{"compound": "Ba2CuAu3P8", "space_group": "C2", "method": "MACE-MPA-0 (machine-learned potential)", "unit cell volume (28 atoms) [Å³]": 646.1}
{"compound": "IrAl₂ intermetallic", "space_group": "#189", "method": "r2SCAN", "unit cell volume (Z = 3) [Å³]": 129.9, "volume per atom [Å³]": 14.43}
{"compound": "iron diantimonide (FeSb₂)", "space_group": "#140", "method": "r2SCAN", "unit cell volume [Å³]": 246.5, "number of atoms in the cell": 12}
{"compound": "alpha-Na₂MgPb", "method": "r2SCAN", "unit cell volume [Å³]": 226.1, "number of formula units Z": 2, "volume per atom [Å³]": 28.26}
{"compound": "Al₄AsP₃", "space_group": "#215", "method": "r2SCAN", "unit cell volume [Å³]": 169.1, "number of formula units Z": 1}
{"compound": "Ba₂Sr₂HfZr₃O₁₂", "space_group": "#2", "method": "PBE", "unit cell volume (20 atoms) [Å³]": 291.5}
{"compound": "YFe₂B₂ (yttrium iron boride)", "space_group": "#139", "method": "PBEsol", "unit cell volume [Å³]": 118.5, "number of formula units Z": 2, "volume per atom [Å³]": 11.85}
{"compound": "Be₂GeSe₄", "space_group": "#82", "method": "r²SCAN+rVV10", "unit cell volume (14 atoms) [Å³]": 284.9}